With MS-B86bl, we obtain for Ir<sub>3</sub>O<sub>8</sub>W (#71) a magnetic moment per formula unit of 0.47 μB. Calculations on MnSnTc<sub>2</sub> (#225) with r²SCAN yield a total spin moment of 1.3 μB per formula unit. Calculations on Cu3P2O8 (P-1) with PBEsol+SOC (remark: not the ground state) yield a total spin moment of 1.78 μB/formula unit. With PBE, we obtain for Cs<sub>2</sub>F<sub>6</sub>GaTl (#225) a total spin moment of 0.00 μB per formula unit. With r²SCAN, we obtain for NbSiZr<sub>2</sub> (#82) a total spin moment of 0.00 μB/formula unit. With vdW-DF, we obtain for NiO<sub>6</sub>V<sub>2</sub> (#12) (remark: other calculations of this phase find no net moment) a total moment μ<sub>tot</sub> of 2.00 μB per formula unit. Calculations on O<sub>8</sub>RbS<sub>2</sub>Sc (#164) with r²SCAN yield a net magnetic moment of 0.00 μB per formula unit. Calculations on CoSi<sub>2</sub>TiY<sub>2</sub> (#115) with LDA yield a magnetic moment of 0.00 μB/formula unit. Calculations on CsCl-type LiAg (Pm-3m) with r²SCAN yield a magnetic moment per formula unit of 0.00 μB. Calculations on Co<sub>2</sub>Pt<sub>3</sub> (#12) with MS0 (remark: another spin order may be lower) yield a total magnetic moment of 4.98 μB/formula unit. Calculations on Zn3CrN4 (Pmn21) with HSE06 yield a total magnetic moment of 0.00 μB/formula unit. Calculations on CaFeAs2O6 (R3) with HSE06 (remark: another spin order may be lower) yield a total spin moment of 4.0 μB/formula unit. With PBEsol, we obtain for Fe<sub>3</sub>Ni<sub>2</sub> (#139) a net moment of 8.57 μB/formula unit. With r2SCAN+rVV10, we obtain for Cs<sub>3</sub>OSb (#115) a total spin moment of 0.00 μB/formula unit. With r²SCAN, we obtain for Be<sub>13</sub>Pu (#226) a magnetic moment per formula unit of 0.00 μB. With r²SCAN, we obtain for Pd4S (C2/m) a total spin moment of 0.00 μB/formula unit. Calculations on BrH<sub>3</sub>Mn<sub>2</sub>O<sub>3</sub> (#166) with PBE yield a net moment per formula unit of 0.00 μB. Calculations on AsP (P3m1) with r2SCAN+D4 yield a total magnetic moment of 0.00 μB per formula unit. Calculations on O<sub>5</sub>V<sub>2</sub> (#5) with r²SCAN yield a total moment μ<sub>tot</sub> of 0.00 μB per formula unit. With r2SCAN+rVV10, we obtain for Cl<sub>6</sub>NaRb<sub>2</sub>V (#225) a total magnetic moment of 0.00 μB per formula unit. Calculations on RuAg3Co2 (P3m1) with rSCAN (remark: another spin order may be lower) yield a total spin moment per formula unit of 5.22 μB. With PBEsol, we obtain for ErNbC2 (R-3m) (remark: another spin order may be lower) a total magnetic moment of 2.78 μB per formula unit. Calculations on IrN<sub>12</sub>Zr<sub>23</sub> (#25) with r²SCAN yield a total magnetic moment per formula unit of 0.00 μB. Calculations on Cr<sub>2</sub>Ni<sub>5</sub>Rh<sub>2</sub> (#12) with r²SCAN yield a magnetic moment of 0.00 μB/formula unit.